Within DFT (PBEsol), Cu6GaGe in Pmm2, no. 25 is found to have a volume of the unit cell (Z = 1) of 97.10 Å³.
Within DFT (r2SCAN), La2InSi2 in Immm is found to have a unit cell volume (10 atoms) of 253.4 Å³.
Within PBE+D3, Cs4SnPI3 in P-6m2 is found to have a unit cell volume (Z = 1) of 531.1 Å³.
TaNb3P3N in Pm was studied in DFT (PBEsol), where its volume of the conventional unit cell (Z = 1) equals 114.6 Å³.